Calculated properties

Calculations on Ir-193 Moessbauer spectrometry of IrMgY₂O₆ (P2₁/c) with r²SCAN yield a δ(Ir) relative to metallic Ir of -1.01 mm/s.
Calculations on Ir-193 Moessbauer spectrometry of Al₅Pd₄Ir (P4/mmm) with r²SCAN yield a δ(Ir) relative to metallic Ir of -0.40 mm/s.